Calculated properties

Crystal & Symmetry & Case & Theory & Remark & Result \\
\hline
Ac3IO4 & P4/mmm & at 600 K & r²SCAN & - & median vg (heat carriers, highest-κ direction) 1.6 km/s; median lifetime of heat-carrying phonons along the direction of highest thermal conductivity 3.0 ps \\
GeMnSr8 & R3m & - & r²SCAN & - & maximum local magnetic moment 3.92 μ_B; saturation magnetisation μ_0M_s 0.11 T; abs(P(EF)) 28 %; energy of the lowest non-ferromagnetic order relative to the ferromagnetic state 31 meV per magnetic atom \\
CaF8Li2Rh & Cmmm & - & HSE06 & - & theoretical VBM–CBM gap 2.3 eV \\
Al7N8Y & Cm & - & r²SCAN & - & zz component of the Y electric-field-gradient tensor in its principal axis system -3.58 ×10²¹ V/m²; electric field gradient asymmetry η at the yttrium nucleus 0.14 \\
CdHgSSe & P3m1 & -2.4% biaxial strain in the (0001) plane & AM05 & without LO-TO splitting & top zone-centre optical mode 257 cm⁻¹ \\
BO9Pr3W & P63 & at 600 K & r²SCAN & - & wavenumber below which vibrational modes carry 50% of the heat current 46 cm⁻¹; wavenumber below which vibrational modes carry 90% of the heat current 180 cm⁻¹ \\
N6Sr7Zr & Pbcn & - & r²SCAN & - & electron effective mass for density of states calculations 0.41 m₀; 300 K effective density of conduction-band states NC 6.6e+18 cm^-3; ΔE to next CB 0.70 eV; effective mass of holes 9.5 m₀; mh* (DOS) 10 m₀; effective density of states in the valence band at room temperature 8e+20 cm^-3 \\
Mg3PdZn2 & Cmmm & - & r²SCAN & - & worst-axis ρ0λ 11.9 ×10⁻¹⁶ Ω m² \\
K2InAsCl6 & R3 & - & r2SCAN+rVV10 & - & CBM effective mass 0.66 m₀ \\
CeAc2NiO6 & C2/m & - & r2SCAN+U & - & volume 15 Å3/atom \\
Cs3PaSn2S6 & C2/m & - & r2SCAN+rVV10 shifted to the HSE06 gap & - & refractive index at 589 nm normal to the ab plane 2.42; refractive index along the b axis at 589 nm 2.79; na(589 nm) 2.80 \\
LiN4Ti3 & Pm-3m & - & G0W0 from r2SCAN & - & τe at 2 eV (G₀W₀) 7.0 fs; inelastic mean free path of electrons at 2 eV from one-shot GW 2.5 nm; inelastic mean free path of electrons at 5 eV from one-shot GW 1.2 nm; inelastic lifetime τ of 2 eV holes in the G0W0 approximation 12.6 fs; hole IMFP at 2 eV (G0W0) 5.9 nm \\